DFT (PBEsol) run on Ga4NiCo2Ir (R-3m, No. 166) finished: average DOS within approximately ±0.2 eV of the Fermi level = 0.491 states/eV per atom, spin polarization P close to the Fermi level = -26.73 %, polycrystalline shear modulus in the Voigt-Reuss-Hill approximation = 62.32 GPa, Young's modulus E in the Hill approximation = 169.3 GPa, C11 = 308.6 GPa, C12 = 150.9 GPa
DFT (r2SCAN) run on AlZn2La2 (C2/m, No. 12) finished: bulk modulus K = 50 GPa
r2SCAN+rVV10 with HSE06 band edges run on sodium telluride (111)/gallium antimonide (111)B interface, coincidence cell 2 finished: valence band lineup (film measured from the substrate) = -1.22 eV, conduction band lineup (film measured from the substrate) = 0.885 eV
r2SCAN-L run on Al3In3P4As2 (P3m1) (remark: doubtful) finished: conduction-band effective mass = 0.12 m_0
DFT (r2SCAN) run on AlGa4Zn4 (I4/mmm, No. 139) finished: small-sphere absorption in water over the 400–700 nm range = 2.9 μm²/μm³, small-sphere absorption in water over the 700–1350 nm range = 0.94 μm²/μm³
DFT (r2SCAN) run on SrAu2Zn (Pnma) finished: Fermi-level density of states g(E_F) in the presence of SOC = 0.41 per eV per atom
PET-OMAD-S (machine-learned potential) run on TaZn2Al (P4/mmm) finished: frequency of the lowest Γ-point optical mode (negative values denote imaginary frequencies) = 132.2 cm-1
DFT (r2SCAN) run on NASICON-type PbTi4P6O24 finished: m_e* (DOS) = 23 m_0, effective density of states in the conduction band at 300 K = 2.7e+21 cm⁻³, ΔE to next CB = 0.00 eV, hole effective mass = 12 m_0, hole DOS mass m_dh = 15 m_0, N_V (300 K) = 1.5e+21 cm⁻³